Calculated properties

At the r²SCAN level, PtIrGe2 [Pmn2_1, No. 31] shows an electronic DOS at the Fermi energy of 0.14 per eV per atom.